First-principles data

Compound & Symmetry & Method & Total spin moment [μB per formula unit] \\
\hline
monoclinic Li₂Cu₂TeO₆ & C2/m & r2SCAN & 0.00 \\
orthorhombic Mo₂BC & Cmcm & PBE & 0.00 \\